DFT results

formula, space group, system, method, remark, result
film of In(101) [I4/mmm] on Bi2Te2S(0001) [R-3m], -, -, r2SCAN+rVV10, -, minimum atom–atom distance between film and substrate 3.28 Å; interface dipole (ID) -0.247 eV
tetragonal AgBa2SbO6, I4/m, holes, r2SCAN + SOC, "The undoped crystal's own electrons and holes change the coefficient by 10 μV/K or more up to 10¹⁸ per cm³ at 600 K and up to 10²⁰ at 900 K, and the second set's often at heavier doping and lower temperature too. Those values, of which some even have their sign reversed, hang on the gap, and on giving electrons and holes the same relaxation time. r2SCAN usually makes a gap too narrow. HSE06 gives these bands a gap of 1.86 eV", thermoelectric power at room temperature and a carrier density of 1e+18 cm⁻³ 759 μV/K; thermoelectric power at room temperature and a carrier density of 1e+19 cm⁻³ 561 μV/K; thermoelectric power at room temperature and a carrier density of 1e+20 cm⁻³ 366 μV/K; thermoelectric power at room temperature and a carrier density of 1e+21 cm⁻³ 189 μV/K
rhombohedral Sn2CuNi4Y, R-3m, -, r²SCAN, -, average atomic basin volume of yttrium from Bader analysis 15.8 Å^3; average atomic basin volume of nickel from Bader analysis 14.9 Å^3; average atomic basin volume of copper from Bader analysis 11.5 Å^3; average atomic basin volume of tin from Bader analysis 18.9 Å^3
monoclinic SnAg3Mg2, P2/m, -, r²SCAN, -, ħω_p 5.11 eV; square root of the mean-square Fermi velocity 9.24 ×10⁵ m/s; bulk resistivity × electron mean free path 18.8 ×10⁻¹⁶ Ω m²; minimum plasma frequency 4.56 eV; maximum plasma frequency 5.63 eV; electrical resistivity times electron mean free path (ρ·λ) for transport along the best axis 16.0 ×10⁻¹⁶ Ω m²
Rb3InP2, P-1, -, r2SCAN+rVV10, -, energy above the hull (EAH) 5 meV/atom; cohesive energy 2.54 eV/atom; mass density 3.50 g/cm^3
tetragonal RhFe2, I4/mmm, "double counting: fixed, bands: r2scan, kelvin: 600", "r2SCAN+DMFT at 600 K with a fixed double counting, paramagnetic", -, band gap of the paramagnetic state from DMFT 0.0 eV; largest dynamically screened local magnetic moment along a single axis in the paramagnetic phase (DMFT) 2.41 Bohr magnetons; largest equal-time local moment ⟨m_z²⟩^(1/2) from dynamical mean-field theory (DMFT) 2.70 Bohr magnetons
tetragonal In2ZnIrBa, P4/mmm, -, r²SCAN, -, total magnetic moment per atom 0.06 μB/atom
tetragonal MgSr2BaO, P4/mmm, -, r²SCAN, -, density of electronic states g(E) within roughly 0.4 eV on either side of the Fermi level 0.644 states/eV per atom; highest phonon frequency at q = 0 for the cell used in the calculation 205.2 1/cm
monoclinic NpPb2K3S6, C2/m, -, r2SCAN+rVV10, -, electron effective mass along a 5.8 m_0; electron effective mass along the b axis 26 m_0; effective electron mass along c* 32 m_0
Mg2SeTe, I-42d, -, r²SCAN, without LO-TO splitting, maximum zone-center phonon frequency (no LO-TO splitting) 306 1/cm
rhombohedral Mg2P2Se6, R-3, electrons, HSE06 + SOC, -, thermoelectric power at 600 K and a carrier density of 1e+18 cm⁻³ -658 μV/K; thermoelectric power at 600 K and a carrier density of 1e+19 cm⁻³ -460 μV/K; thermoelectric power at 600 K and a carrier density of 1e+20 cm⁻³ -263 μV/K; thermoelectric power at 600 K and a carrier density of 1e+21 cm⁻³ -99 μV/K
HgAsP, P41212, "temperature: 600, bands: hse06, carriers: holes, doping: 19", strained cells' stresses (r2SCAN+rVV10), -, P-wave modulus M as provided to AMSET 92 GPa
triclinic C22H28I4N4O2PtS2, P-1, -, r2SCAN+rVV10, -, absolute value of the nuclear quadrupole coupling constant of sulfur 31.2 MHz; highest ν_NQR(S) 15.9 MHz
hexagonal Rh6USi4, P-6m2, -, r²SCAN, -, absolute value of the spin moment μ_S at the U site (SOC included) 1.88 Bohr magnetons; total spin mag. moment incl. SO coupling 1.98 μB per formula unit
ScPd2AgGa2, P-3m1, -, r²SCAN, -, colour parameter L* 77; CIELAB a* 6; b* (CIELAB color) 9; C* value in CIELAB color space 11
rhombohedral In2CeCsCl6, R3, -, r2SCAN+U, -, average atomic basin volume of cesium from Bader analysis 39.1 Å^3; average atomic basin volume of cerium from Bader analysis 20.7 Å^3; average atomic basin volume of indium from Bader analysis 33.6 Å^3; average atomic basin volume of chlorine from Bader analysis 36.6 Å^3